Computed values

## Zn2TiTe4 [Pnnm]
r2SCAN+rVV10 results
remark: the magnetic order is undecided
total spin moment: 0.1 μB/formula unit